Calculated properties

r²SCAN predicts that Sc₂HfAg (#123) has a scandium 3d density of states at the Fermi energy per eV per scandium atom of 0.96, a hafnium 5d density of states at the Fermi energy per eV per hafnium atom of 1.00 and a silver 4d density of states at the Fermi energy per eV per silver atom of 0.036.

r2SCAN+rVV10 gives InSiTe (#166) (300 K) a lattice contribution to the thermal conductivity of 15 W/mK, an isotopically pure lattice thermal conductivity of 16 W/mK, a κ_L at 100 nm grain size of 7.7 W/mK, a lattice thermal diffusivity of 12 mm²/s, a heat capacity at constant volume (C_v) of 1.29 MJ/(m³ K) and an anharmonic phonon line width in % of frequency (heat-capacity-weighted average) of 0.46.